First-principles data

| Formula | Space group | Functional | Result |
|---|---|---|---|
| Ge1 O6 Sn2 | Pbcn | r2SCAN+rVV10 | volume of the conventional unit cell (Z = 4) 391.0 Å³ |
| Cs2HgF6 | P63mc | r²SCAN | cell volume V 364.5 Å³; number of atoms in the cell 18 |
| ScPd2Sb | Fm-3m | PET-OMat-S (machine-learned potential) | unit cell volume 289.7 Å³; number of formula units Z 4 |
| Ag1 K3 Ni1 O3 | I4mm | r²SCAN | conventional cell volume (Z = 2) 322.2 Å³ |
| Cu2InAlSeS3 | P1 | PET-MAD-S 1.6 (machine-learned potential) | volume of the conventional unit cell 164.1 Å³; number of atoms in the cell 8 |
| Ag1 As1 Sc2 Se2 | I-4m2 | r²SCAN | unit cell volume (12 atoms) 333.3 Å³ |
| Ag1 Au3 Ta6 | Amm2 | r²SCAN | cell volume 350.7 Å³; number of formula units Z 2; volume per atom 17.53 Å³ |
| Ag7 Cu2 | P-3m1 | EAM (force field) | unit cell volume (Z = 1) 143.8 Å³ |
| Mo1 S1 Se1 | Pmma | rev-vdW-DF2 | unit cell volume (Z = 4) 230.2 Å³; volume per atom 19.19 Å³ |
| chalcopyrite CuInSe2 | - | SevenNet-0 (machine-learned potential) | volume of the unit cell (Z = 4) 406.9 Å³ |
| Ca1 K2 S5 Sc2 | R3m | r2SCAN+rVV10 | unit cell volume (hexagonal axes, Z = 3) 690.0 Å³ |
| Bi1 In1 S2 | R-3m | PBEsol | cell volume V (hexagonal axes) 301.1 Å³; number of formula units Z 3; volume per atom 25.09 Å³ |
| Co1 In1 Ir1 Lu1 | F-43m | r²SCAN | cell volume V (Z = 4) 267.3 Å³ |
| Al1 La1 Mg1 Pd2 | I-4m2 | r²SCAN | unit cell volume 205.7 Å³; number of atoms in the cell 10 |
| ZrTa2Ge6 | C222 | r²SCAN | cell volume V 299.0 Å³; number of formula units Z 2 |
| Cs2 F2 I4 Pb1 | I4/mmm | r²SCAN | volume of the unit cell 750.8 Å³; number of formula units Z 2 |